* Mg3S2Se [Cm]: r2SCAN unit cell volume 569.4 Å³, number of formula units Z 4